Simulation summary

At the r2SCAN with HSE06 band edges level, Sb on Ge's site in Sr3GeO5 [P4/ncc] shows a 0–0 transition energy for hole capture starting from charge state -1 of 2.42 eV, a Franck–Condon relaxation energy on hole trapping by the -1 charge state of 0.98 eV, a ⟨ħω⟩ (h⁺ capture, initial q = -1) of 45 meV, a lower-bound Huang-Rhys factor for capture of a hole by the defect with charge -1 of 21.9, a classical barrier for nonradiative hole capture in charge state -1 of 0.53 eV and a photoluminescence peak energy for radiative recombination of a valence-band hole with the defect in charge state -1 of 1.44 eV.

According to r2SCAN+rVV10 with HSE06 band edges, Ga vacancy in K6Na3GaSb4 [P63/mmc] (remark: further charges may be stable) has a 0–0 transition energy for hole capture starting from charge state -1 of 0.98 eV, a Franck–Condon relaxation energy on hole trapping by the -1 charge state of 0.45 eV, a ⟨ħω⟩ (h⁺ capture, initial q = -1) of 12 meV, a lower-bound Huang-Rhys factor for capture of a hole by the defect with charge -1 of 37.4, a classical barrier for nonradiative hole capture in charge state -1 of 0.15 eV and a photoluminescence peak energy for radiative recombination of a valence-band hole with the defect in charge state -1 of 0.52 eV.